r²SCAN+rVV10 gives FrNa5P2 [Immm] a unit cell volume of 495.8 Å³ and a number of formula units Z of 2.

r²SCAN gives rhombohedral Pb$_{3}$Ta$_{4}$O$_{13}$ [R3m, rhombohedral] a unit-cell volume (hexagonal axes, Z = 3) of 889.2 Å³.

GGA-PBE predicts that chalcopyrite copper aluminum ditelluride has a cell volume (16 atoms) of 450.6 Å³ and a volume per atom of 28.16 Å³.

r²SCAN gives tetragonal BaAgAlSn$_{2}$ [I$\bar{4}$m2, tetragonal] a volume of the unit cell (Z = 2) of 271.3 Å³ and a volume per atom of 27.13 Å³.

MACE-MPA-0 (machine-learned potential) predicts that ZnCdSiGeO6 [R3] has a unit cell volume (hexagonal axes) of 294.8 Å³, a number of formula units Z of 3 and a volume per atom of 9.826 Å³.

r²SCAN+rVV10 gives TaO2(NO3) [Pnma] a cell volume of 385.3 Å³ and a number of formula units Z of 4.

optB88-vdW gives rhombohedral GaSb$_{3}$STe$_{5}$ [R3m, rhombohedral] a unit cell volume (hexagonal axes, Z = 3) of 918.9 Å³.

PET-MAD-S 1.6 (machine-learned potential) gives orthorhombic HfSnS$_{4}$ [Imma, orthorhombic] a volume of the conventional unit cell of 562.7 Å³ and a number of formula units Z of 4.

r²SCAN predicts that orthorhombic ordered CoI$_{0.5}$Br$_{1.5}$ [P222$_{1}$, orthorhombic] has a conventional cell volume (12 atoms) of 387.4 Å³.

r²SCAN+rVV10 gives monoclinic (H$_{3}$O)$_{2}$SnCl$_{6}$·8H$_{2}$O [P2$_{1}$/c, monoclinic] a unit cell volume (Z = 2) of 857.2 Å³.

r²SCAN predicts that cubic aluminum antimonide has a cell volume V (8 atoms) of 236.5 Å³.

SOGGA predicts that rhombohedral CaHfN$_{2}$ [R$\bar{3}$m, rhombohedral] has a conventional cell volume (hexagonal axes) of 187.0 Å³ and a number of atoms in the cell of 12.

HSE predicts that tetragonal TaV$_{7}$W$_{2}$Cr$_{2}$ [I4mm, tetragonal] has a unit cell volume (24 atoms) of 326.2 Å³ and a volume per atom of 13.59 Å³.

GGA-PBEsol predicts that orthorhombic ZnVCrO$_{4}$ [Imma, orthorhombic] has a unit cell volume (28 atoms) of 285.3 Å³ and a volume per atom of 10.19 Å³.

CHGNet 0.3.0 (machine-learned potential) predicts that monoclinic magnesium zirconate [Cm, monoclinic] has a volume of the conventional unit cell (30 atoms) of 376.5 Å³.

r²SCAN gives orthorhombic CdHg$_{2}$Se$_{2}$Te [Cmc2$_{1}$, orthorhombic] a cell volume V of 751.0 Å³ and a number of formula units Z of 4.